| compound | space group | method | remark | result |
|---|---|---|---|---|
| RuV11 | Immm | r²SCAN | - | volume of the conventional unit cell (Z = 2) 317.0 Å³; volume per atom 13.21 Å³ |
| CuI | Pa-3 | r2SCAN+rVV10 | - | volume of the conventional unit cell 393.6 Å³; number of atoms in the cell 16; volume per atom 24.60 Å³ |
| Co2FeSc | R-3m | PBE | - | volume of the conventional unit cell (hexagonal axes) 485.6 Å³; number of atoms in the cell 36 |
| GaSnH5 | Immm | SevenNet-l3i5 (machine-learned potential) | - | volume of the conventional unit cell (14 atoms) 162.7 Å³ |
| (S4)(PF6)2 | P-1 | r²SCAN | - | volume of the conventional unit cell (18 atoms) 297.0 Å³; volume per atom 16.50 Å³ |
| SnSi2Ge6C | Cm | PBEsol | - | volume of the conventional unit cell 413.4 Å³; number of atoms in the cell 20 |
| Ag3RhSr4 | R-3m | r²SCAN | - | volume of the conventional unit cell (hexagonal axes) 666.9 Å³; number of formula units Z 3 |
| Ga4Ir3Mn | Im-3m | BEEF-vdW | not the ground state | volume of the conventional unit cell (16 atoms) 225.0 Å³ |
| D022 VAl3 | I4/mmm | PBEsol | - | volume of the conventional unit cell (8 atoms) 115.2 Å³ |
| In2PSb | Pmc2_1 | HSE06 | - | volume of the conventional unit cell 240.4 Å³; number of formula units Z 2 |
| ordered Sn0.5Ge0.5O2 | Pmmm | r²SCAN | - | volume of the conventional unit cell 129.1 Å³; number of atoms in the cell 12 |
| B2 AlCo | Pm-3m | EAM (force field) | - | volume of the conventional unit cell (2 atoms) 26.15 Å³; volume per atom 13.08 Å³ |